Calculated properties

HfRuCoAl (F-43m)
functional: OFR2
unit cell volume: 225.0 Å³
number of formula units Z: 4

Cu2CdSnSeS3 (Cm, No. 8)
functional: r2SCAN+rVV10
volume of the unit cell: 346.9 Å³
number of formula units Z: 2

C15 HfV2
functional: r²SCAN
unit-cell volume: 402.5 Å³
number of formula units Z: 8
volume per atom: 16.77 Å³

VMn2Co3 (Cmmm, No. 65)
functional: r²SCAN
unit cell volume (24 atoms): 285.4 Å³

In2S3 (Cm)
functional: HSE06+D3(BJ)
cell volume V (Z = 2): 217.8 Å³

VMo2O6 (P42/mnm)
functional: r2SCAN+U
cell volume: 197.5 Å³
number of atoms in the cell: 18
volume per atom: 10.97 Å³

HfPt6Al (P4/mmm, No. 123)
functional: GGA-PBEsol
conventional cell volume (8 atoms): 121.5 Å³
volume per atom: 15.19 Å³

BiSbSe2Te (R3m, No. 160)
functional: PET-OMAD-S+D3(BJ) (machine-learned potential)
unit-cell volume (hexagonal axes): 408.1 Å³
number of atoms in the cell: 15

Ge4SnC3 (P3m1)
functional: GGA-PBE
volume of the unit cell: 129.6 Å³
number of formula units Z: 1

anatase hafnium oxide
functional: SCAN
cell volume V (12 atoms): 164.0 Å³
volume per atom: 13.67 Å³

SrPbMgH6 (P3m1, No. 156)
functional: N12
unit-cell volume (Z = 1): 105.7 Å³

SnSb2Te4 (R-3m, No. 166)
functional: LDA
volume of the unit cell (hexagonal axes): 655.1 Å³
number of formula units Z: 3

Cs2NaVO4 (P2_1/m, No. 11)
functional: GGA-PBE
cell volume V (16 atoms): 325.0 Å³
volume per atom: 20.31 Å³

ordered Cs0.5K0.5LiTe (P4mm, No. 99)
functional: PET-OMAD-S+D3(BJ) (machine-learned potential)
volume of the conventional unit cell (6 atoms): 177.2 Å³

BAl6P6As (R3m, No. 160)
functional: GGA-PBEsol
conventional cell volume (hexagonal axes): 821.0 Å³
number of formula units Z: 3

B1 potassium hydride
functional: GGA-PBE
cell volume (Z = 4): 184.4 Å³

Sc2CuC2 (C2/m)
functional: r²SCAN
unit cell volume (Z = 4): 275.6 Å³

Ba4Po3Te (Pm-3m)
functional: r²SCAN
unit cell volume (8 atoms): 368.8 Å³

stannite-type Cu2CdGeTe4
functional: r²SCAN
volume of the unit cell (Z = 2): 458.7 Å³

Ti2MoNi (P4/mmm)
functional: LDA
unit cell volume (4 atoms): 55.25 Å³

Ca6N2SbAs (Fm-3m, No. 225)
functional: PET-OMat-S+D3(BJ) (machine-learned potential)
volume of the conventional unit cell (40 atoms): 860.8 Å³
volume per atom: 21.52 Å³

lutetium sulfide (Lu2S3) (C2/c, No. 15)
functional: r2SCAN+D3(BJ)
cell volume V (Z = 4): 469.1 Å³

AuGaO2 (P6_3/mmc, No. 194)
functional: GGA-PBEsol
unit-cell volume: 95.82 Å³
number of atoms in the cell: 8

Sc2NbSb (P4/mmm)
functional: GGA-PBEsol
unit cell volume (4 atoms): 81.77 Å³

ordered In0.5Ga0.5P (P3m1, No. 156)
functional: SevenNet-l3i5 (machine-learned potential)
cell volume V: 94.65 Å³
number of atoms in the cell: 4

Zr3TaSi4Te4 (I4mm, No. 107)
functional: r2SCAN+rVV10
unit cell volume: 532.5 Å³
number of atoms in the cell: 24

V4AuC2S (P-6m2, No. 187)
functional: MACE-MPA-0 (machine-learned potential)
cell volume V: 94.21 Å³
number of atoms in the cell: 8
volume per atom: 11.78 Å³

HfRh2Ni (P4/mmm)
functional: GAM
conventional cell volume (4 atoms): 59.15 Å³

antimony telluroiodide (SbTeI) (C2/m, No. 12)
functional: r2SCAN+rVV10
unit cell volume: 428.4 Å³
number of formula units Z: 4
volume per atom: 35.70 Å³

Mn4NiC2As (P-6m2, No. 187)
functional: HISS
remark: doubtful
cell volume: 105.7 Å³
number of formula units Z: 1
volume per atom: 13.21 Å³

Cs8Cd7In8CrF48 (P1, No. 1)
functional: r²SCAN
cell volume: 1287 Å³
number of formula units Z: 1

Ba2Au15In2 (R-3m, No. 166)
functional: r²SCAN
unit cell volume (hexagonal axes): 1192 Å³
number of formula units Z: 3